When the Sr2LiGe2 (20-1) surface (space group C2/m) is calculated with r2SCAN meta-GGA (remark: on (20−1), N next to Sr, H to Ge), the NH3 dissociated-state energy with the fragments next to each other (r2SCAN meta-GGA) is -1.10 eV.

When the (311) surface of C15 HfFe2 (space group Fd-3m) is calculated with r2SCAN meta-GGA (remark: on (311), N next to Hf, H to Fe), the NH3 dissociated-state energy with the fragments next to each other (r2SCAN meta-GGA) is -2.34 eV.